NpI2Cl3 (Imm2, No. 44) by r²SCAN+rVV10 shifted to the HSE06 gap → refractive index at long wavelengths 2.42, electronic permittivity 5.86, refractive index at 589 nm 2.44, birefringence at long wavelengths 0.992, birefringence at 589 nm 1.254, onset of direct absorption at 1 per μm 0.73 eV
NaFeP2O7 (P21/c) by r²SCAN+U shifted to the HSE06 gap → refractive index at long wavelengths 1.70, electronic permittivity 2.89, refractive index at 589 nm 1.73, birefringence at long wavelengths 0.043, birefringence at 589 nm 0.050, Abbe number 27